compound & symmetry & theory & remark & lowest zone-centre optic mode frequency (negative when imaginary) [cm^-1] \\
\hline
tetragonal Na$_2$HgI$_4$ & P$\bar{4}$2m & PET-OMat-S+D3(BJ) (machine-learned potential) & doubtful: it relaxed to a cell whose proportions differ from the given one's by over 8% & -37.58 \\